Simulation summary

MgMn5Ti(PO4)6 (P1) / r2SCAN+U / bulk modulus B0: 99 GPa
N2 Sn1 Sr1 (I-42d) / SOGGA / lowest zone-center optical phonon frequency (negative if imaginary): 115.8 1/cm
Cr2 Pt4 Rh3 (C2/m) / r2SCAN meta-GGA / plasma frequency: 3.05 eV / root mean square (RMS) electron velocity on the Fermi surface: 2.15 ×10⁵ m/s / product of resistivity and mean free path: 12.6 ×10⁻¹⁶ Ω m² / plasma frequency along the direction where it is lowest: 2.93 eV / highest plasma frequency ωp in any direction: 3.18 eV / ρλ product along the best axis: 11.3 ×10⁻¹⁶ Ω m²
VO2(B) (C2/m), neutral O vacancy, site 4i at 0.13 0 0.51, O-rich / r2SCAN+U / unrelaxed formation energy E_f: 4.67 eV / total moment difference (final − initial): 2 Bohr magnetons
Bi2 La1 Y2 (P4/mbm) / r2SCAN+rVV10 / size of the spin moment per yttrium atom with spin-orbit interaction included: 0.22 Bohr magnetons
NdB3O6 (C2/c), N on O's site, site 8f at 0.11 0.11 0.71, in the growth that favours it most / r2SCAN with HSE06 band edges / E_form (EF at midgap): 1.52 eV
GaAlF6 (R-3), Pm on Ga's site, in the growth that favours it most / r2SCAN with HSE06 band edges (remark: further charges may be stable) / formation energy at the VBM for charge state 0: 1.67 eV / formation energy at the VBM for charge state -1: 10.46 eV / formation energy at the VBM for charge state -2: 18.82 eV
CaF2 (Fm-3m), La on Ca's site next to a vacancy of Ca / HSE06 hybrid DFT (remark: the host may rearrange around La_Ca–v_Ca(+1); the host may rearrange around v_Ca(0)) / association energy for (La_Ca–V_Ca)• from La_Ca• + V_Ca× (positive means attraction): 0.38 eV
Cd1 F6 U1 (Fm-3m) / r2SCAN+U / VB1–VB2 splitting in the spin channel of the VBM: 0.20 eV
Lu2 N1 (P-3m1), on the lattice of Y2N / r2SCAN meta-GGA / e-ph resistivity at room temperature (I ∥ ab): 55.96 micro-ohm cm / ρph(300 K) along c: 76.06 micro-ohm cm / λ: 0.586 / electron mean free path (EMFP) at room temperature: 2.853 nm
Ba2Rh2SnSi (P4mm) / r2SCAN+rVV10 / bulk modulus B0: 31 GPa
Ca2 Fe2 N1 P2 (C2/m) / r2SCAN meta-GGA / total magnetic moment per atom: 0.00 μB per atom
TiSnS2Se2 (Cm) / HSE06+D3(BJ) / average volume per atom: 21.6 Å³/atom
Mn3 O13 P3 Sr1 (P2₁/m) / r2SCAN+U / bulk modulus B0: 86 GPa
Cu1 Gd3 O6 (P-1) / HSE06 hybrid DFT / heat of formation: -2.77 eV/atom
Ag1 Ge1 O5 Sb1 (C2/c) / r2SCAN meta-GGA / bulk modulus B0: 117 GPa
CaPd3Au2 (P6/mmm) / r2SCAN meta-GGA / unscreened free-carrier plasma energy ħω_p: 4.57 eV / minimum Drude plasma frequency over polarization directions: 3.89 eV / lowest volume plasmon energy Ep: 7.30 eV / localized surface plasmon resonance quality factor −ε1/ε2 at 633 nm: 0.44 / absorptance averaged over the solar spectrum in the opaque limit: 39 % / luminous transmittance of a 10 nm thick film: 28 %
Hf2GeS4Se2 (Cm), -0.5% uniaxial strain along [010] / rVV10 / lowest zone-center optical phonon frequency (negative if imaginary): -50.81 1/cm
I3 Ru1 (P-31m), 2D slab, 2 layers / rVV10 (remark: doubtful) / cleavage energy: 0.34 J m-2
BaPdAg2Ga4 (R-3m) / r2SCAN meta-GGA / Pd NQCC (absolute value): 28.9 MHz / highest Pd NQR frequency: 8.66 MHz / Vzz(Ag): 0.95 ×10²¹ V/m² / EFG asymmetry parameter η at the Ag site: 0.00
Ge1 Nb1 Rb1 S5 (P-1) / r2SCAN+rVV10 shifted to the HSE06 gap / static index of refraction (electronic only): 2.70 / ε∞: 7.32 / RI at 589 nm: 2.85 / birefringence Δn at long wavelengths: 0.729 / optical anisotropy Δn (589 nm): 0.584 / direct absorption edge (α = 1 μm⁻¹): 1.54 eV
Co8 La1 Pr3 Sb8 (P4/mmm), (001)-oriented surface / r2SCAN meta-GGA / DFT-r2SCAN adsorption energy of atomic hydrogen: -0.16 eV / DFT-r2SCAN adsorption energy of atomic sulfur: -1.61 eV / E_ads(H) − E_ads(S) (r2SCAN): 1.45 eV
Cu1 In2 Mg6 (P-62m) / r2SCAN meta-GGA (remark: metallic, and in good metals electrons carry most of the heat) / bulk/shear modulus ratio: 2.01 / vl: 4.60 km s⁻¹ / shear-wave speed cs: 2.51 km s⁻¹ / Debye sound velocity vD: 2.80 km s⁻¹ / ΘD: 303 K / amorphous limit of the lattice thermal conductivity: 0.70 W/(m·K)
In1 Nb3 (Cmmm) / rev-vdW-DF2 (remark: doubtful: it includes the strain energy of another functional's geometry) / heat of formation: 0.05 eV/atom